Computed values

K₂PdH₃Cl [Amm2, #38] was studied in HSE06+BSE, where its energy of the lowest bright exciton equals 2.565 eV and its onset of strong absorption (10 per μm) equals 2.411 eV.
Within PBEsol + spin-orbit coupling, YbIn2 [P63/mmc] is found to have a highest phonon energy of 21 meV.
Sr₃Si₂As₄ [C2/c, #15] was studied in r2SCAN meta-GGA, where its energy of formation equals -1.00 eV per atom.
Within r2SCAN meta-GGA, Hf₃Zn₂ [P4/mmm, #123] is found to have a mean Bader basin volume (Hf) of 18.5 Å³ and a mean Bader basin volume (Zn) of 18.9 Å³.
Within r²SCAN+rVV10, Ag2AlSbSe4 [P1] is found to have an electron mass (at 21° from [1−10]) of 0.37 m_e, an electron mass (at 12° from [110]) of 0.73 m_e and an electron mass (at 12° from the normal to the ab plane) of 2.1 m_e.
Within r2SCAN meta-GGA, TiTa₂Ir₃ [Cmmm, #65] is found to have a states at the Fermi level of 0.64 per eV per atom.
Within r2SCAN meta-GGA, the (10-10) surface of Y2CuAl3 [P63/mmc] (14.3 Å film) is found to have a density of states within about 0.2 eV of the Fermi level of 0.648 states/eV per atom.
(SF₆)(F₂) [C2/m, #12] was studied in r²SCAN+rVV10, where its volume equals 12.8 Å³ per atom.
Within r²SCAN+U shifted to the HSE06 gap, Sr₂MnNbO₆ [I4/mmm, #139] is found to have a calculated onset above band gap of 0.48 eV, an onset of direct absorption at 10 per μm of 4.70 eV, a direct absorption at 589 nm of 0.00 per μm and an efficiency of an ideal solar cell 0.5 μm thick by direct absorption of 5.6 %.
Ba₂NbO₃N [Immm, #71] was studied in r2SCAN meta-GGA, where its mean Bader charge (Ba) equals 1.52 e, its mean Bader charge (Nb) equals 2.67 e, its mean Bader charge (O) equals -1.36 e and its mean Bader charge (N) equals -1.61 e.
Within r2SCAN meta-GGA, LaRh₂P [Cmcm, #63] is found to have an absorption of a small sphere in water (400 to 700 nm) of 13 μm²/μm³ and an absorption of a small sphere in water (700 to 1350 nm) of 5.1 μm²/μm³.
Zr₂Ir₅AlB₂ [P4/mbm, #127] was studied in r2SCAN meta-GGA, where its states at Fermi level with spin-orbit coupling equals 0.32 per eV per atom and its cohesive energy with spin-orbit coupling equals 6.79 eV/atom.
Within GAM, kesterite Cu₂ZnSnSe₄ is found to have an energy of formation of -0.29 eV per atom. When it is measured, the formation enthalpy is -391.91 kJ/mol, or -0.50773 eV/atom (298 K, calorimetry from elements).
V2Ni3Pt4 [C2/m] was studied in r2SCAN meta-GGA, where its nearest neighbours (V–Ni) equals 2.50 Å and its nearest neighbours (Ni–Pt) equals 2.56 Å.
The As_{Ge} defect in diamond-cubic Ge [Fd3̄m, #227] (in the growth environment that most promotes this defect) was studied in r²SCAN with HSE06 band edges (remark: further charges may be stable), where its formation energy with Fermi level at valence band top (charge +1) equals 0.22 eV, its formation energy with Fermi level at valence band top (charge 0) equals 0.98 eV and its formation energy with Fermi level at valence band top (charge -1) equals 2.29 eV.
a Mo₃In/Al₂O₃ gate stack was studied in r²SCAN with HSE06 band edges (remark: a learned potential made the glass; doubtful), where its hole barrier equals 4.299 eV.
BaCm(PO₄)₂ [C2/c, #15] was studied in r2SCAN meta-GGA, where its electrons per atom (filled shells, P 3p) equals 1.0, its band centre from the Fermi level (filled shells, P 3p) equals -4.94 eV, its electrons per atom (filled shells, O 2p) equals 5.0 and its band centre from the Fermi level (filled shells, O 2p) equals -2.63 eV.
La₂RhS [Cmcm, #63] was studied in r²SCAN+rVV10, where its elastic constant (C11) equals 136 GPa, its elastic constant (C12) equals 44.9 GPa, its elastic constant (C13) equals 80.5 GPa, its elastic constant (C22) equals 127 GPa, its elastic constant (C23) equals 59.2 GPa and its elastic constant (C33) equals 117 GPa.
Within r²SCAN+rVV10, K₂GaP₂ [P2₁/c, #14] is found to have an electrons per atom (filled shells, K 3p) of 6.0, a band centre from the valence band top (filled shells, K 3p) of -14.54 eV, an electrons per atom (filled shells, Ga 4s) of 1.1, a band centre from the valence band top (filled shells, Ga 4s) of -7.22 eV, an electrons per atom (filled shells, Ga 4p) of 2.0 and an electrons per atom (filled shells, P 3p) of 4.1.
Within r²SCAN+rVV10, Cs₃Li₂ScBr₈ [P3̄m1, #164] is found to have a field gradient Vzz (Li) of -0.179 ×10²¹ V/m², a field gradient's asymmetry (Li) of 0.00, a quadrupole coupling size (Li) of 0.173 MHz, a highest NQR line (Li) of 0.086 MHz, a field gradient Vzz (Sc) of -0.50 ×10²¹ V/m² and a field gradient's asymmetry (Sc) of 0.00.
The (110) surface plane of antiperovskite Ca₃BiN [Pm3̄m, #221] (terminated by a half layer of Ca over CaBiN) was studied in r2SCAN meta-GGA, where its surface energy equals 0.99 J/m².
Hf₂IrGe [P2₁/m, #11] was studied in r2SCAN meta-GGA, where its bulk modulus equals 152 GPa.
Within r2SCAN meta-GGA, Zn₃AsBr₃ [Pm, #6] (remark: without LO-TO splitting) is found to have a top optical phonon of 298 cm⁻¹.
Ca₃Au₂Zn₂As₄ [P3̄m1, #164] was studied in r2SCAN meta-GGA, where its interband ε2 (3 eV) equals 15 and its interband ε2 (5 eV) equals 8.0.
The (110) surface plane of Fe₅Si₃ [I4/mcm, #140] was studied in r2SCAN meta-GGA, where its work function equals 4.84 eV.
Within r2SCAN meta-GGA, LaHf4N6 [Cmcm] is found to have a shear modulus of 136 GPa and a Young's modulus of 339 GPa.
Within HSE06 hybrid DFT, Na₃CrNp₂N₆ [C2/m, #12] is found to have a calculated band gap of 1.53 eV.
Within r2SCAN meta-GGA, LaAg₂Si₂ [I4/mmm, #139] is found to have an interband ε2 (0.5 eV) of 4.8, an interband ε2 (0.75 eV) of 30, an interband ε2 (1 eV) of 31, an interband ε2 (1.25 eV) of 22, an interband ε2 (1.5 eV) of 15 and an interband ε2 (2 eV) of 14.
Within r2SCAN meta-GGA, Mg₄Au₅In [P4/mmm, #123] is found to have a reflectance (450 nm) of 85 %, a reflectance (550 nm) of 86 %, a reflectance (633 nm) of 86 % and a reflectance (650 nm) of 86 %.
Within r²SCAN+rVV10, Zn7P10 [Fdd2] is found to have a bulk modulus of 80 GPa.
Sr₂PdIn₂ [C2/m, #12] was studied in r2SCAN meta-GGA, where its colour CIELAB (L*) equals 82, its colour CIELAB (a*) equals 0.00, its colour CIELAB (b*) equals 8 and its colour CIELAB (C*) equals 8.
Within the Bethe-Salpeter equation (on r²SCAN's bands), Ba₂Zn₃F₁₀ [C2/m, #12] is found to have a binding energy of the lowest singlet exciton by the Bethe-Salpeter equation of 1.451 eV, a height of the lowest singlet exciton above the lowest triplet of 202.1 meV, a separation of the lowest singlet from the first that isn't dark of 91 meV and a height of the first bright exciton above the lowest singlet of 1229 meV.